Calculated properties

tetragonal Mg$_{2}$SnGeP$_{4}$ (I$\bar{4}$) was studied in WC, where its unit-cell volume equals 374.3 Å³, its number of formula units Z equals 2 and its volume per atom equals 23.39 Å³.
Within DFT (r2SCAN), Al7Ta16NbO48 (Cm) is found to have a unit-cell volume of 1558 Å³ and a number of atoms in the cell of 144.
cubic K$_{2}$NbSbO$_{6}$ (Fm$\bar{3}$m) was studied in vdW-DF3-opt1, where its unit-cell volume (Z = 4) equals 504.4 Å³ and its volume per atom equals 12.61 Å³.
Within DFT (r2SCAN), tetragonal zirconium monosulfide (P4/nmm) is found to have a unit-cell volume of 72.04 Å³ and a number of formula units Z of 2.
Within DFT (r2SCAN), cubic monocalcium aluminate (Fd$\bar{3}$m) is found to have a unit-cell volume of 602.6 Å³ and a number of formula units Z of 8.
Within HSE06+D3(BJ), 1T-tin diselenide is found to have a unit-cell volume of 73.88 Å³ and a number of atoms in the cell of 3.
Sc2SnSe5 (P-6m2) was studied in r2SCAN+rVV10, where its unit-cell volume (Z = 1) equals 201.8 Å³ and its volume per atom equals 25.22 Å³.
Within MACE-MPA-0 (machine-learned potential), hexagonal CdSc$_{2}$SnO$_{6}$ (P$\bar{6}$m2) is found to have a unit-cell volume of 136.4 Å³ and a number of formula units Z of 1.
tetragonal CaPbF$_{4}$ (P4/mmm) was studied in DFT (r2SCAN), where its unit-cell volume equals 91.92 Å³ and its number of atoms in the cell equals 6.
orthorhombic MnCoB$_{2}$ (Pmc2$_{1}$) was studied in SevenNet-l3i5 (machine-learned potential), where its unit-cell volume equals 63.56 Å³, its number of formula units Z equals 2 and its volume per atom equals 7.945 Å³.
Ta4MoFe (P4/mmm) was studied in DFT (r2SCAN), where its unit-cell volume (Z = 1) equals 98.22 Å³.
Within DFT-LDA, tetragonal CaLa$_{2}$Ga$_{3}$ (P4/mmm) is found to have a unit-cell volume (6 atoms) of 143.7 Å³.
hexagonal Mg$_{2}$Nb$_{3}$Si$_{3}$ (P6$_{3}$/mcm) was studied in DFT (PBE), where its unit-cell volume (Z = 2) equals 261.6 Å³ and its volume per atom equals 16.35 Å³.
triclinic MgCuSn$_{2}$SiAs$_{5}$ (P1) was studied in DFT (r2SCAN), where its unit-cell volume equals 246.9 Å³ and its number of formula units Z equals 1.
Within DFT (PBEsol), tetragonal Ca$_{4}$La$_{3}$Mg$_{5}$Ag$_{6}$Au$_{5}$Te$_{7}$ (P4mm) is found to have a unit-cell volume (Z = 2) of 1452 Å³.
tetragonal Ni$_{5}$InTe (P4/mmm) was studied in vdW-DF-C09, where its unit-cell volume equals 98.24 Å³ and its number of formula units Z equals 1.
monoclinic CoPtGeSi (Pm) was studied in PET-OMat-S (machine-learned potential), where its unit-cell volume equals 115.0 Å³, its number of atoms in the cell equals 8 and its volume per atom equals 14.38 Å³.
Within r2SCAN+rVV10, triclinic Th$_{2}$NAsO (P1) is found to have a unit-cell volume (20 atoms) of 395.8 Å³.
Within MACE-MPA-0 (machine-learned potential), LaCoNiAs2 (P4/nmm) is found to have a unit-cell volume of 169.1 Å³ and a number of formula units Z of 2.
marcasite ruthenium diphosphide was studied in r2SCANh, where its unit-cell volume equals 86.52 Å³, its number of atoms in the cell equals 6 and its volume per atom equals 14.42 Å³.
Within DFT (r2SCAN), tetragonal CsRu$_{2}$As$_{2}$ (I4/mmm) is found to have a unit-cell volume (10 atoms) of 243.6 Å³.
tetragonal YThFe$_{2}$Rh$_{2}$GeSi$_{3}$ (P4mm) was studied in DFT (r2SCAN), where its unit-cell volume equals 167.8 Å³ and its number of atoms in the cell equals 10.
Within DFT (PBEsol), TiO2(B) (C2/m) is found to have a unit-cell volume (Z = 8) of 282.8 Å³ and a volume per atom of 11.78 Å³.
Within DFT (r2SCAN), hexagonal Zr$_{3}$NiAuCuAl$_{3}$ (P$\bar{6}$) is found to have a unit-cell volume of 152.6 Å³, a number of formula units Z of 1 and a volume per atom of 16.96 Å³.